Calculated properties

hexagonal Sc5Ge3 [P63/mcm]
functional: r2SCAN
product of λ and the phonons' mean square energy in r2SCAN: 122 meV²
logarithmic mean energy of the phonons that couple in r2SCAN: 20.1 meV
thermodynamic critical field at 0 K: 0 mT